Formula & Symmetry & Theory & Result \\
\hline
PbHfO2S & P4/mmm, No. 123 & SevenNet-l3i5 (machine-learned potential) & unit cell volume 88.06 Å³; number of formula units Z 1 \\
orthorhombic Cs2MoO4 & - & HSE06 hybrid DFT & unit cell volume (28 atoms) 674.2 Å³ \\
SrCaAg2Ga2 & P-3m1 & WC & unit cell volume (6 atoms) 139.3 Å³; volume per atom 23.21 Å³ \\
ZrTi2GeO8 & Cmm2 & r²SCAN+rVV10 & unit cell volume (24 atoms) 256.2 Å³; volume per atom 10.67 Å³ \\